Simulation summary

K4SnO4 (P-1), interstitial O by r²SCAN with HSE06 band edges -> unpaired electrons (charge +1) 1, unpaired electrons (charge 0) 0.00, unpaired electrons (charge -1) 1, unpaired electrons (charge -2) 0.00